Calculations on uranium vanadium selenide (UV<sub>2</sub>Se<sub>6</sub>) (C2/m) with r2SCAN+rVV10 yield a PDOS(E<sub>F</sub>) of uranium 6d orbitals per eV per atom of U of 0.066, a PDOS(E<sub>F</sub>) of uranium 5f orbitals per eV per atom of U of 0.45, a PDOS(E<sub>F</sub>) of vanadium 3d orbitals per eV per atom of V of 1.82 and a PDOS(E<sub>F</sub>) of selenium 4p orbitals per eV per atom of Se of 0.13.

With MACE-MPA-0 (machine-learned potential), we obtain for cobalt nickel arsenide (CoNiAs) (P-62m) a volume of 12.3 A^3/atom.

Calculations on rubidium cobalt silver hydride (Rb<sub>2</sub>CoAgH<sub>6</sub>) (P-3m1) with DFT (r2SCAN) yield a C<sub>11</sub> of 38.4 GPa, a C<sub>12</sub> of 13.9 GPa, a C<sub>13</sub> of 2.3 GPa, a C<sub>33</sub> of 125 GPa, a C<sub>44</sub> of 4.7 GPa and a C<sub>14</sub> of -0.4 GPa.

With r2SCAN+U, we obtain for NaCrGe2O6 (C2/c) (at 300 K) a lattice thermal conductivity along the a axis within a single 100 nm grain of 2.8 W/mK, a lattice thermal conductivity along the b axis within a single 100 nm grain of 3.0 W/mK and a c-axis κ<sub>ph</sub> within one 100 nm crystallite of 4.7 W/mK.

Calculations on strontium platinum nitride (Sr<sub>2</sub>PtN<sub>2</sub>) (I4/mmm) with DFT (r2SCAN) yield an average on-site IFC (Sr) of 95 N/m, an average on-site IFC (Pt) of 269 N/m and an average on-site IFC (N) of 171 N/m.

With hybrid DFT (HSE06), we obtain for BaAu<sub>2</sub>SiTe<sub>3</sub>Se (P1) a lattice constant a of 7.029 Å, a length of lattice vector b of 7.111 Å, a c of 6.990 Å, a density of 6.467 g cm⁻³, an average nearest-neighbor distance of 2.578 Å and a shortest Te–X distance (X in the first shell) of 2.525 Å.

With DFT (r2SCAN), we obtain for the Cs<sub>3</sub>(B<sub>12</sub>H<sub>12</sub>)Cl(01-12) surface (R-3m) (a half layer of Cs<sub>2</sub>H<sub>4</sub> termination above H, from the bulk band edges) a surface ionization energy of 5.82 eV.

With DFT (r2SCAN), we obtain for Na<sub>4</sub>(AsO<sub>4</sub>)(OH) (Pnma) a C<sub>11</sub> of 78.2 GPa, a C<sub>12</sub> of 32.0 GPa, a C<sub>13</sub> of 29.6 GPa, a C<sub>22</sub> of 107 GPa, a C<sub>23</sub> of 34.4 GPa and a C<sub>33</sub> of 89.0 GPa.

Calculations on Al2AsPSe8 (C2) with r2SCAN+D3(BJ) (remark: doubtful: it relaxed to a cell whose proportions differ from the given one's by over 8%) yield an E<sub>form</sub> of -0.42 eV per atom.

Calculations on Ba2TeSe (P4/mmm) with r2SCAN+rVV10 yield a linear pressure coefficient of E<sub>g</sub> of -53.3 meV/GPa, a calculated volume deformation potential of the band gap a<sub>V</sub> of 1.91 eV, a calculated logarithmic volume derivative of the minimum direct bandgap of 1.91 eV and a bulk modulus −V(∂P/∂V) of 35.8 GPa.

Calculations on La4CoAu3 (P4/mmm) with DFT (r2SCAN) yield a 5d orbital population per La atom (occupied states) of 2.3, a centroid of the occupied La 5d PDOS (E<sub>F</sub> = 0) of -2.21 eV, a 4f orbital population per La atom (occupied states) of 0.2, a centroid of the occupied La 4f PDOS (E<sub>F</sub> = 0) of -1.83 eV, a 3d orbital population per Co atom (occupied states) of 7.7 and a centroid of the occupied Co 3d PDOS (E<sub>F</sub> = 0) of -1.99 eV.

With r2SCAN+rVV10, we obtain for MnNiAl2 (P4/mmm) an E<sub>form</sub> of -0.51 eV per atom.

With DFT (r2SCAN), we obtain for Hf<sub>3</sub>V<sub>2</sub>Ga<sub>6</sub> intermetallic (Pmmn) a Drude plasma frequency of 2.51 eV, a root mean square (RMS) electron velocity on the Fermi surface of 3.19 ×10⁵ m/s, a resistivity–mean free path product (ρλ) of 26.6 ×10⁻¹⁶ Ω m², a lowest free-carrier plasma energy of 1.68 eV, a maximum plasma energy ħω_p of 3.33 eV and a resistivity × MFP along the best axis of 16.5 ×10⁻¹⁶ Ω m².

With PET-OMAD-S (machine-learned potential), we obtain for Pd<sub>3</sub>Cd intermetallic (Pm-3m) an arithmetic mean of the Voigt and Reuss shear moduli of 37.63 GPa, a VRH-averaged elastic modulus E of 104.6 GPa, a single-crystal elastic constant C11 of 175.5 GPa, a single-crystal elastic constant C12 of 148.4 GPa, a single-crystal elastic constant C44 of 72.41 GPa and a Poisson's ratio (Hill) of 0.389.

With DFT (PBEsol), we obtain for Hg4S3Te (P-4m2) a lowest Γ-point phonon frequency excluding acoustic modes (imaginary reported as negative) of 14.01 1/cm, an orientation-averaged phonon thermal conductivity at 300 K of 0.573 W/mK, an in-plane (⊥ c) lattice thermal conductivity at 300 K of 0.620 W/mK and an average lattice thermal conductivity of the isotopically pure crystal at 300 K of 0.575 W/mK.

With DFT (r2SCAN), we obtain for Ni3CuN (Pm-3m) an average Bader charge of Ni of 0.40 e, an average Bader charge of Cu of 0.02 e and an average Bader charge of N of -1.24 e.

With DFT (r2SCAN), we obtain for Ag<sub>2</sub>GaBO<sub>4</sub> (I-4) (remark: signs depend on the cell's orientation) an electronic part of the linear electro-optic coefficient r<sub>63</sub> of 2.43 pm/V, an electronic part of the linear electro-optic coefficient r<sub>41</sub> of 2.51 pm/V, an electronic part of the linear electro-optic coefficient r<sub>13</sub> of 0.59 pm/V and an electronic part of the linear electro-optic coefficient r<sub>51</sub> of 0.61 pm/V.

With DFT (r2SCAN), we obtain for NaGaSiO<sub>4</sub> (R3) an elastic shear modulus of 34 GPa and a Young's modulus of 88 GPa.

With DFT (r2SCAN), we obtain for SnP<sub>2</sub>O<sub>6</sub> (C2/c) an energy above hull (E<sub>hull</sub>) of 69 meV atom⁻¹, a cohesive energy of 5.08 eV per atom, a density of 3.10 g cm⁻³ and a DFT+SOC formation energy of -2.063 eV per atom. In experiments on SnP2O6 (amorphous), the density is 3.38 g/cm³ (296 K).

Calculations on Mo<sub>2</sub>GaC MAX phase with DFT (r2SCAN) yield an E<sub>form</sub> of -0.15 eV per atom.

With r2SCAN+SOC, we obtain for RhAl<sub>8</sub> intermetallic (I4/mmm) an E<sub>form</sub> of -0.23 eV per atom.

Calculations on Sc<sub>6</sub>Sb<sub>5</sub>Se (C2/m) with DFT (r2SCAN) yield an electric field gradient (EFG) V<sub>zz</sub> at selenium nuclei of 0.35 ×10²¹ V/m² and a Se quadrupolar asymmetry parameter η<sub>Q</sub> of 0.26.

Calculations on Cu<sub>2</sub>CdSiSe<sub>4</sub> (I-42m) with PBEsol+D3(BJ) yield a calculated minimum vertical band gap of 0.254 eV.

Calculations on BaPd<sub>2</sub>Sn<sub>2</sub> intermetallic (P2<sub>1</sub>/m) with DFT (r2SCAN) yield a Fermi-level DOS including spin-orbit effects of 0.50 per eV per atom.

With DFT (r2SCAN), we obtain for TiNb<sub>8</sub> intermetallic (I4/mmm) a bulk modulus K of 167 GPa.

With hybrid DFT (HSE06), we obtain for O on S's site next to interstitial H in 2H-MoS2 (P63/mmc) a binding energy (positive if bound) for Fermi energy at the valence band edge of 0.96 eV, a binding energy (positive if bound) for Fermi energy at mid-gap of 0.96 eV, a binding energy (positive if bound) for Fermi energy at the conduction band edge of 0.66 eV and a binding energy (positive if bound) for neutral pair from neutral constituents of 0.90 eV.

With revTPSS, we obtain for h-TiAl<sub>2</sub> (shear strain of +6.75% between the [001] and [010] directions) an electronic DOS in a window of about ±0.2 eV centered on the Fermi energy of 0.453 states/eV per atom, a strain energy of 24.25 meV atom⁻¹ and a shear component of the stress tensor of 7.439 GPa.

Calculations on SrYZn<sub>4</sub> intermetallic (P6/mmm) with DFT (r2SCAN) yield a bulk modulus K of 52 GPa.

Calculations on holes in C12H12CdN12 (P-1) with r2SCAN + spin-orbit coupling (remark: The holes are so heavy that they may hop rather than move in bands, which the calculation assumes) yield a highest power factor normalised by the relaxation time at 300 K of 2.2 ×10¹⁰ W/(m K² s), a highest power factor normalised by the relaxation time at 600 K of 3.9 ×10¹⁰ W/(m K² s) and a highest power factor normalised by the relaxation time at 900 K of 4.8 ×10¹⁰ W/(m K² s).

With r2SCAN+U, we obtain for Mg2FeTeO6 (P1) a m*<sub>DOS</sub> (electrons) of 0.43 m_0, an effective conduction band density of states (300 K) of 7.2e+18 cm⁻³, an energy of the next same-spin conduction band above the lowest conduction band of 1.21 eV, a valence band DOS mass of 26 m_0, an effective density of states for holes at T = 300 K of 3.2e+21 cm⁻³ and a splitting between the top valence band and the next same-spin band of 1.19 eV.

With DFT (PBEsol), we obtain for Zr<sub>4</sub>AgAu<sub>3</sub>Zn<sub>4</sub> intermetallic (Imm2) an electronic DOS in a window of about ±0.4 eV centered on the Fermi energy of 0.552 states/eV per atom, an arithmetic mean of the Voigt and Reuss shear moduli of 55.57 GPa, a VRH-averaged elastic modulus E of 146.3 GPa, a maximum zone-centre vibrational frequency of the computational cell of 231.4 1/cm, an energy of mixing ΔE<sub>mix</sub> (reference states: ZrAgZn and ZrAuZn, both in space group P-6m2) of -0.953 meV atom⁻¹ and a Poisson's ratio (Hill) of 0.316.

Calculations on Ba<sub>5</sub>Sr<sub>3</sub> intermetallic (Pmm2) with DFT (r2SCAN) yield a number of interstitial electrons per formula unit of 0.54.